DFT results

Formula  Symmetry  Functional  Remark  Calculated onset above band gap [eV]  Onset of direct absorption at 10 per μm [eV]  Direct absorption at 589 nm [per μm]  Efficiency of an ideal solar cell 0.5 μm thick by direct absorption [%]
MnScAlS<sub>4</sub>  Imma, #74  r²SCAN shifted to the HSE06 gap  -  1.10  3.15  0.30  10.2
Na<sub>2</sub>InVBr<sub>6</sub>  P1, #1  r²SCAN+U+rVV10 shifted to the HSE06 gap  -  0.00  1.50  0.088  24.2
Fe<sub>3</sub>OF<sub>5</sub>  Pm, #6  r²SCAN+U shifted to the HSE06 gap  -  1.55  3.47  0.10  6.8
LaTcO<sub>4</sub>Br  C2/m, #12  r²SCAN shifted to the HSE06 gap  -  0.07  3.68  0.43  13.2
CaNi<sub>2</sub>(P<sub>2</sub>O<sub>7</sub>)<sub>2</sub>  P1, #1  r²SCAN+U shifted to the HSE06 gap  -  0.01  1.15  14  32.9
Cs2NpSe3  C2/m  r²SCAN+rVV10 shifted to the HSE06 gap  -  0.06  2.42  0.97  20.0
SmMnSbO  P4/nmm, #129  r²SCAN shifted to the HSE06 gap  4f levels left out  0.44  2.27  6.1  19.9
Rb<sub>3</sub>OBr  Pnma, #62  r²SCAN+rVV10 shifted to the HSE06 gap  -  0.29  4.19  0.00  8.0
KInNbCl<sub>6</sub>  P-31c, #163  r²SCAN+rVV10 shifted to the HSE06 gap  -  0.12  1.33  0.00  20.5
Hf2FePtBi2  I-42d  r²SCAN shifted to the HSE06 gap  -  0.21  1.78  41  20.7
FeTe2O5  Pna21  r²SCAN+U shifted to the HSE06 gap  -  0.14  3.98  0.00  10.9
Tl<sub>2</sub>TbHoS<sub>4</sub>  P2/m, #10  r²SCAN+rVV10 shifted to the HSE06 gap  4f levels left out  1.24  3.73  0.00  1.5
TlAgZrSeS<sub>2</sub>  P2<sub>1</sub>/m, #11  r²SCAN shifted to the HSE06 gap  -  0.64  2.53  2.6  19.3
FeAsTe  P2<sub>1</sub>, #4  r²SCAN shifted to the HSE06 gap  -  0.39  1.74  24  21.8
Zn2TeSe  R3m  r²SCAN+rVV10 shifted to the HSE06 gap  -  0.36  3.47  1.9  23.0
CsBiIn<sub>2</sub>Br<sub>6</sub>  R3, #146  r²SCAN shifted to the HSE06 gap + SOC  -  0.08  2.08  11  30.0
Na<sub>2</sub>PrHoSe<sub>4</sub>  P2/m, #10  r²SCAN+rVV10 shifted to the HSE06 gap  4f levels left out  0.71  3.40  0.00  3.9
Fe<sub>3</sub>Br<sub>8</sub>  C2/m, #12  r²SCAN+U+rVV10 shifted to the HSE06 gap  -  0.11  2.96  0.00  6.7
LaHPo  P-6m2, #187  r²SCAN shifted to the HSE06 gap  -  0.30  2.86  0.00  10.0
CsPtH<sub>2</sub>F<sub>8</sub>  P-1, #2  r²SCAN shifted to the HSE06 gap  -  0.81  2.61  0.25  4.7
Rb<sub>6</sub>PuO<sub>6</sub>  R-3, #148  r²SCAN shifted to the HSE06 gap  -  0.09  4.11  0.00  3.0
Y<sub>2</sub>AtCl<sub>2</sub>  C2/m, #12  r²SCAN+rVV10 shifted to the HSE06 gap  -  0.21  1.43  28  26.8
Cs<sub>3</sub>PCl<sub>7</sub>  P4/mbm, #127  r²SCAN+rVV10 shifted to the HSE06 gap  -  0.04  1.10  0.00  6.4
Na<sub>2</sub>BiSbO<sub>4</sub>  C2, #5  r²SCAN shifted to the HSE06 gap  -  0.28  3.76  0.46  15.0